Computed values

Compound; System; Functional; Remark; Result
amorphous Si4O5N2; holes trapped by the film itself, mean over sites; HSE06; "this method failed its lab check in oxides; a learned potential made the glass; HSE06 spreads holes too much in silica"; effective correlation energy U (charge +1) 1.36 eV
amorphous aluminum-oxygen (40 at.% Al and 60 at.% O); Ag_Al defect, ⟨…⟩ over sites; HSE06; "this method failed its lab check; a learned potential made the glass"; effective correlation energy U (charge -1) 0.42 eV